Simulation summary

OFR2 run on Ta2IrRu5Si4 (I4/mmm) finished: cell volume V (24 atoms) = 323.4 Å³, volume per atom = 13.47 Å³
DFT (LDA) run on Ba2AuTlO4 (P4/mmm) finished: unit-cell volume = 151.9 Å³, number of atoms in the cell = 8, volume per atom = 18.98 Å³
DFT-r2SCAN run on MgIn2Ru3Ir3Sn3 (Imm2) finished: unit cell volume (Z = 2) = 389.6 Å³
r²SCAN+rVV10 run on ZrGe2O6 (P-31m) finished: unit cell volume (9 atoms) = 93.53 Å³
PET-OMat-S (machine-learned potential) run on SrCuPtSn2 (I-4m2) finished: unit cell volume (10 atoms) = 238.8 Å³
DFT-r2SCAN run on PbZnSeTe (P3m1) finished: cell volume V = 134.9 Å³, number of atoms in the cell = 4
r²SCAN+rVV10 run on InNi2Sn (P4/mmm) finished: unit cell volume (Z = 1) = 60.33 Å³, volume per atom = 15.08 Å³
SevenNet-0 (machine-learned potential) run on Nb3PdO8 (Cm) finished: volume of the conventional unit cell (24 atoms) = 392.0 Å³
PET-MAD-S 1.6 (machine-learned potential) run on La5TiAl2C2 (I4/mmm) finished: cell volume = 509.0 Å³, number of formula units Z = 2, volume per atom = 25.45 Å³
DFT-r2SCAN run on FePt2Hg (P4/mmm) finished: volume of the conventional unit cell = 63.80 Å³, number of formula units Z = 1
PET-OMat-S (machine-learned potential) run on MoIrAl (Imma) finished: volume of the conventional unit cell = 178.5 Å³, number of formula units Z = 4
SevenNet-l3i5 (machine-learned potential) run on Y7In2Se3 (C2/m) finished: unit cell volume (24 atoms) = 654.5 Å³
DFT-r2SCAN run on Ta2Mo3 (I4/mmm) finished: conventional cell volume (Z = 2) = 164.4 Å³
DFT-PBEsol run on Ba3O2S (P-3m1) finished: volume of the unit cell (Z = 1) = 143.1 Å³
r²SCAN+D3(BJ) run on B2NP (Amm2) finished: unit cell volume = 300.6 Å³, number of formula units Z = 6
DFT-r2SCAN run on Fe2Ga5Ge (P-1) finished: unit cell volume (Z = 2) = 271.2 Å³